Compound, Space group, Case, Method, Result
tetragonal Rb2ZnBr4 (rubidium tetrabromozincate), "I4/mmm, no. 139", -, G0W0+BSE, ground-state direct-exciton binding energy 0.865 eV; excitation energy of the lowest-lying bright excitonic state 4.446 eV; n(589 nm) with excitonic effects 1.807
orthorhombic AuRbS, "Cmcm, no. 63", cell parameters taken from CsAuS, HSE06+BSE, ground-state direct-exciton binding energy 0.648 eV
trigonal Ba3Nb4O15Pb2, "P3m1, no. 156", -, HSE06+BSE, ground-state direct-exciton binding energy 0.554 eV; excitation energy of the lowest-lying bright excitonic state 3.803 eV; n(589 nm) with excitonic effects 2.463
monoclinic AsRbS2, "Cc, no. 9", -1% biaxial strain parallel to (010), HSE06+BSE, ground-state direct-exciton binding energy 0.973 eV; excitation energy of the lowest-lying bright excitonic state 1.888 eV